Simulation summary

## AlBP2 [P-4m2]
PBEsol on HSE06 bands+SOC results
remark: doubtful
μh,c (300 K): 393.3 cm²/Vs

## I5Sr2Tl [I4cm]
DFT (PBE) results
magnetization M: 0.00 μ_B/atom

## rhombohedral germanium monotelluride, +1.6% (0001) biaxial strain, out-of-plane dimension fixed
DFT (PBE) results
electron effective mass: 0.29 m_e

## IrSnY [P-62m]
DFT (r2SCAN) results
DOS(EF): 0.80 per eV per atom

## rock-salt TaC [Fm-3m], +1.6% biaxial strain in the (001) plane, other dimensions held
DFT (LDA) results
minimum optical phonon frequency ω_min at the Γ point (imaginary modes negative): 513.3 1/cm

## sodium telluride [Fm-3m], pressurized to 1.5 GPa
PW91 results
calculated minimum direct energy gap: 2.232 eV

## Al2HfN4Zn [P6_3mc]
DFT (r2SCAN) results
magnetization M: 0.00 μ_B/atom

## Th3ScSn3Bi [R3m]
DFT (r2SCAN) results
atomic volume: 31.6 Å³/atom